{"formula": "Cr4CaO8", "sg": "R-3m, no. 166", "xc": "r2SCAN+U", "3d-projected electron count per Cr site in the occupied bands": 4.0, "mean energy of the filled chromium 3d states measured from the Fermi level [eV]": -2.74, "2p-projected electron count per O site in the occupied bands": 5.0, "mean energy of the filled oxygen 2p states measured from the Fermi level [eV]": -3.49}
{"formula": "Ga3Nb2Sc4N3", "sg": "C2/c, no. 15", "xc": "r2SCAN", "4p-projected electron count per Ga site in the occupied bands": 2.3, "mean energy of the filled gallium 4p states measured from the Fermi level [eV]": -2.44, "2p-projected electron count per N site in the occupied bands": 4.1, "mean energy of the filled nitrogen 2p states measured from the Fermi level [eV]": -4.95}